Formula  Symmetry  Functional  Span between the two doping limits [eV]
CaCu2O4  I41/a  derived from HSE06, and from the study of doping limits (r²SCAN, against HSE06's band edges)  3.28